{"formula": "KLiHg2Br6", "sg": "R-3", "xc": "r²SCAN+rVV10", "density-of-states mass of conduction electrons [m0]": 0.53, "conduction-band effective DOS at 300 K [per cm³]": 9.6e+18, "energy separation to the next conduction band [eV]": 0.62, "effective hole mass [m0]": 1.8, "mdh* [m0]": 5.8, "effective density of states for holes at T = 300 K [per cm³]": 3.5e+20}
{"formula": "NaLaNiWO₆", "sg": "P2₁/m", "xc": "r²SCAN+U", "density-of-states mass of conduction electrons [m0]": 11, "conduction-band effective DOS at 300 K [per cm³]": 8.8e+20, "ΔE to next CB (same spin) [eV]": 0.00, "effective hole mass [m0]": 4.8, "mdh* [m0]": 7.0, "effective density of states for holes at T = 300 K [per cm³]": 4.6e+20}
{"formula": "FeInCrF6", "sg": "C2", "xc": "r²SCAN+U", "density-of-states mass of conduction electrons [m0]": 2.3, "conduction-band effective DOS at 300 K [per cm³]": 8.5e+19, "ΔE to next CB (same spin) [eV]": 0.32, "energy separation to the opposite-spin conduction band minimum [eV]": 0.83, "mdh* [m0]": 27, "effective density of states for holes at T = 300 K [per cm³]": 3.4e+21}
{"formula": "C14H13NO4S", "sg": "P21", "xc": "r²SCAN+rVV10", "density-of-states mass of conduction electrons [m0]": 6.1, "conduction-band effective DOS at 300 K [per cm³]": 3.8e+20, "energy separation to the next conduction band [eV]": 0.00, "effective hole mass [m0]": 3.3, "mdh* [m0]": 9.7, "effective density of states for holes at T = 300 K [per cm³]": 7.6e+20}
{"formula": "KYCu₂O₄", "sg": "P4/mmm", "xc": "r²SCAN", "density-of-states mass of conduction electrons [m0]": 2.3, "conduction-band effective DOS at 300 K [per cm³]": 8.5e+19, "ΔE to next CB (same spin) [eV]": 0.00, "effective hole mass [m0]": 0.49, "mdh* [m0]": 4.1, "effective density of states for holes at T = 300 K [per cm³]": 2.1e+20}
{"formula": "Rb4Pa3UO12", "sg": "Im-3m", "xc": "r²SCAN", "density-of-states mass of conduction electrons [m0]": 11, "conduction-band effective DOS at 300 K [per cm³]": 8.7e+20, "ΔE to next CB (same spin) [eV]": 0.00, "energy separation to the opposite-spin conduction band minimum [eV]": 0.01, "mdh* [m0]": 14, "effective density of states for holes at T = 300 K [per cm³]": 1.3e+21}
{"formula": "Rb2CaCeSe4", "sg": "P2/m", "xc": "r²SCAN+rVV10", "density-of-states mass of conduction electrons [m0]": 34, "conduction-band effective DOS at 300 K [per cm³]": 4.9e+21, "energy separation to the next conduction band [eV]": 0.00, "effective hole mass [m0]": 1.3, "mdh* [m0]": 1.4, "effective density of states for holes at T = 300 K [per cm³]": 4e+19}
{"formula": "SrLuSi₄N₇", "sg": "P6₃mc", "xc": "r²SCAN", "density-of-states mass of conduction electrons [m0]": 0.59, "conduction-band effective DOS at 300 K [per cm³]": 1.1e+19, "energy separation to the next conduction band [eV]": 0.04, "effective hole mass [m0]": 1.9, "mdh* [m0]": 5.1, "effective density of states for holes at T = 300 K [per cm³]": 2.9e+20}